First-principles data

compound, symmetry, functional, refractive index n at 21° from [010] (λ = 589 nm), principal index of refraction at λ = 589 nm with vibration direction 50° from c, RI at 589 nm (along a)
Ba4Pt3O9, P1, r2SCAN shifted to the HSE06 gap, 2.19, 2.21, 2.39